Calculated properties

compound	symmetry	measured	functional	remark	heat of formation [eV per atom]
ScMoSnN	P6_3mc	-	WC	doubtful: it includes the strain energy of another functional's geometry	-0.8
Ti3NbC4	I4/mmm	-	r2SCAN meta-GGA	-	-0.9
long-period superstructure ε-Cu3Sn	-	Cu3Sn (ε): formation enthalpy -33 kJ/mol (298 K)	OFR2	-	0.0
LiAgPbBr4	Imma	-	r2SCAN+rVV10	-	-1.0
Mg2Si2As3P	C2	-	r2SCAN meta-GGA	-	-0.4
Rb2TaSCl5	I4mm	-	r2SCAN+rVV10	-	-1.9
PrCuAl3	I4mm	-	r2SCAN meta-GGA	-	-0.5
rock-salt vanadium(II) oxide	-	formation enthalpy -432 kJ/mol (298 K)	vdW-DF-cx	-	-1.8